Simulation summary

| Compound | Space group | Functional | Result |
|---|---|---|---|
| In3AsSb2 | Imm2 | GGA-PBE | unit cell volume 404.9 Å³; number of atoms in the cell 12; volume per atom 33.74 Å³ |
| La2Ag | I4/mmm | GGA-PBE | unit cell volume 185.8 Å³; number of formula units Z 2; volume per atom 30.96 Å³ |
| LaGeAl | P63/mmc | PET-OMat-S (machine-learned potential) | unit cell volume 142.3 Å³; number of formula units Z 2 |
| RuIr2Zn | I-4m2 | r²SCAN | unit cell volume (Z = 2) 110.6 Å³ |
| ThOSe | P4/nmm | GGA-PBEsol | unit cell volume 111.8 Å³; number of formula units Z 2 |
| delafossite CuAlO2 | R-3m | r²SCAN | unit cell volume (hexagonal axes, Z = 3) 118.8 Å³ |
| SnSi2 | Fm-3m | GFN1-xTB (tight binding) | unit cell volume 261.8 Å³; number of formula units Z 4 |
| HfC | P63mc | GGA-PBEsol | unit cell volume 114.5 Å³; number of atoms in the cell 8 |
| CoFeV4O12 | P1 | r²SCAN+U | unit cell volume (Z = 1) 243.0 Å³ |
| RbZnSbBr6 | P312 | r²SCAN+rVV10 | unit cell volume 315.6 Å³; number of atoms in the cell 9; volume per atom 35.07 Å³ |
| C2H2NCl2 | C2/m | r²SCAN+D4 | unit cell volume 396.8 Å³; number of formula units Z 4; volume per atom 14.17 Å³ |
| TiSnO4 | I-4m2 | r²SCAN | unit cell volume 152.2 Å³; number of atoms in the cell 12; volume per atom 12.68 Å³ |
| BaGd2NiO5 | Immm | r²SCAN+U | unit cell volume 253.8 Å³; number of atoms in the cell 18 |
| MgInAsSe | R3m | SevenNet-0 (machine-learned potential) | unit cell volume (hexagonal axes, Z = 3) 341.4 Å³ |
| BiTaO4 | C2 | optB88-vdW | unit cell volume 186.9 Å³; number of atoms in the cell 12; volume per atom 15.58 Å³ |
| Li2GeMoO6 | R-3 | PET-OMat-S (machine-learned potential) | unit cell volume (hexagonal axes, 30 atoms) 293.0 Å³ |
| Ca8Pd3Au3Zn2 | Fmm2 | r²SCAN+rVV10 | unit cell volume (Z = 4) 1561 Å³ |
| C1b MnNiSb | - | AM05 | unit cell volume (Z = 4) 196.6 Å³ |
| ZrSi2N4 | Cc | GGA-PBE | unit cell volume 307.6 Å³; number of formula units Z 4 |
| SrMgPdSnGe | C2221 | HISS | unit cell volume 458.2 Å³; number of atoms in the cell 20 |
| Tl2SiCl6 | Fm-3m | MS2 | unit cell volume (36 atoms) 914.7 Å³ |
| CrMoO6 | P21/m | rev-vdW-DF2 | unit cell volume (Z = 2) 197.2 Å³; volume per atom 12.33 Å³ |
| Se | Pmma | PBE+D3(BJ) | unit cell volume (4 atoms) 88.30 Å³ |
| AlSi2C2N | P3m1 | r²SCAN+rVV10 | unit cell volume (12 atoms) 124.2 Å³ |
| Cs2Rb2PtH4 | I4/mmm | r²SCAN+rVV10 | unit cell volume 470.9 Å³; number of formula units Z 2; volume per atom 26.16 Å³ |
| monoclinic TaS3 | P21/m | r²SCAN+rVV10 | unit cell volume 449.8 Å³; number of atoms in the cell 24 |
| CdZnTe2 | Pmn21 | PET-MAD-S 1.6 (machine-learned potential) | unit cell volume 253.5 Å³; number of atoms in the cell 8 |
| CaTcO4Br | C2/m | r²SCAN | unit cell volume (28 atoms) 651.3 Å³; volume per atom 23.26 Å³ |
| LaRhAl5 | P4/mmm | r²SCAN | unit cell volume (Z = 1) 135.2 Å³ |
| Co4Al5Si | C2/m | GGA-PBEsol | unit cell volume 259.3 Å³; number of formula units Z 2 |
| Ca2Mg2SeS3 | Amm2 | r²SCAN | unit cell volume 367.3 Å³; number of formula units Z 2; volume per atom 22.96 Å³ |
| Ti3V2CN4 | R-3m | MACE-MPA-0 (machine-learned potential) | unit cell volume (hexagonal axes) 281.3 Å³; number of formula units Z 3 |